Simulation summary

compound  space group  system  functional  remark  magnetic moment [μ_B/atom]  experiment
As2 Cs2 Ga2 O7  #164  -  r2SCAN+rVV10  -  0.0  -
HfBF  P-3m1  -  r2SCAN+rVV10  -  0.0  -
O3 Pd1 Se1  #11  -  HSE06+D3  -  0.0  -
Ba2CuO2I2  C2/m  -  r2SCAN+rVV10  -  0.0  -
LaIBr2  Pmmn  -  r2SCAN+rVV10  -  0.0  -
Cd2 I1 P3  #15  -  r2SCAN meta-GGA  -  0.0  -
Li1 Na1 S1  #62  -  r2SCAN+rVV10  -  0.0  -
C2 N2 S2  #5  -  rev-vdW-DF2  -  0.0  -
Cl2 Hg1  #166  -  r2SCAN+rVV10  -  0.0  -
Al3 Co1 Ni1 Pt1  #99  on the lattice of IrPtNiAl3  DFT (PBE)  -  0.1  -
2H-CsNiF3  -  -  r2SCAN meta-GGA  the magnetic order is undecided  0.4  CsNiF3 (phase not stated): saturation moment per atom = 0.12 μB (4.2 K, not the form ordering near 2.7 K)
Pb1 Se1 Th1  #129  -  DFT (PBEsol)  -  0.0  -
Na9Ca3O4  R-3m  -  r2SCAN meta-GGA  -  0.0  -
Ga1 Pt1 Rh1  #62  -  r2SCAN meta-GGA  -  0.0  -
Ni12 Ti1 Zr3  #187  -  r2SCAN meta-GGA  -  0.0  -
Be1 F4 Zn1  #82  -  r2SCAN+rVV10  -  0.0  -